Calculated properties

At the r²SCAN+U level, tetragonal CoTiNbO6 (space group P42nm, No. 102) shows a density of states effective mass for electrons of 1.0 mₑ, a CB effective density of states at 300 K of 2.5e+19 cm^-3, an energy separation between the two lowest conduction bands of 0.44 eV, an effective mass (holes) of 1.9 mₑ, a hole DOS effective mass of 1.9 mₑ and an effective valence band density of states (300 K) of 6.8e+19 cm^-3. At the r²SCAN level, orthorhombic Ti2V3Al3 (space group Pmmm, No. 47) shows a magnetic moment per atom of 0.0 μB/atom. At the PET-MAD-S 1.6 (machine-learned potential) level, rhombohedral PbGeSi6 (space group R3m, No. 160) shows a softest optical mode frequency at q = 0 (negative if unstable) of 78.63 cm-1, an average lattice thermal conductivity at 300 K of 24.72 W m⁻¹ K⁻¹, a lattice thermal conductivity κ_⊥ (normal to c) at 300 K of 23.34 W m⁻¹ K⁻¹, a c-axis κ_lat at 300 K of 27.48 W m⁻¹ K⁻¹ and a mean phonon thermal conductivity κ_ph at 300 K, excluding phonon-isotope scattering of 25.79 W m⁻¹ K⁻¹. According to r²SCAN, Zr6Sn2O (space group Fm-3m) has an E_f of -0.9 eV per atom. According to r²SCAN+rVV10, monoclinic C6H5Br3Se (space group C2/c, No. 15) has an average Bader volume per C atom of 12.1 Å3, an average Bader volume per H atom of 6.6 Å3, an average Bader volume per Se atom of 20.3 Å3 and an average Bader volume per Br atom of 34.4 Å3. At the r²SCAN0 level, galenobismutite (PbBi2S4) (remark: it relaxed far from the starting structure) shows a shear modulus (isotropic average) of 19.9 GPa, an isotropic Young's modulus of 48.6 GPa, an orientation-averaged Poisson's ratio of 0.219, a C11 of 35.1 GPa, a C12 of 18.1 GPa and a C13 of -1.2 GPa. At the r²SCAN+rVV10 level, a film of tetragonal MnF2(100) on rhombohedral AgScO2(01-12) shows an ideal work of separation of 0.95 J m-2, a d_min (film–substrate) of 2.03 Å and an interfacial dipole shift of 0.96 eV. At the r²SCAN+rVV10 level, AuInTe2 (space group I-42d) shows a calculated density of 7.16 g/cm^3, a decomposition energy (negative if stable) of 35 meV/atom, an E_coh of 3.08 eV per atom and a DOS(E_F) of 0.00 per eV per atom. At the r²SCAN level, tetragonal CaCu2Al2 (space group I4/mmm, No. 139) shows a mean Bader effective charge Q_B of Ca of 1.39 e, a mean Bader effective charge Q_B of Cu of -1.79 e and a mean Bader effective charge Q_B of Al of 1.10 e. According to r²SCAN, tetragonal DyNi2Si2 (space group I4/mmm, No. 139) has a real part of the dielectric function at 633 nm of -1.6 and an imaginary part of the relative permittivity at 633 nm of 9.8. At the r²SCAN level, hexagonal ErCdGa (space group P-62m, No. 189) shows a real part of the dielectric function at 633 nm of 4.6 and an imaginary part of the relative permittivity at 633 nm of 26. According to r²SCAN+rVV10, orthorhombic GeSe2 (space group Fdd2, No. 43) has a s11(0 K) of 28.6 1/TPa, a s22(0 K) of 18.2 1/TPa, a s33(0 K) of 52.7 1/TPa, a s12(0 K) of -2.94 1/TPa, a s13(0 K) of -17.5 1/TPa and a s23(0 K) of -3.93 1/TPa.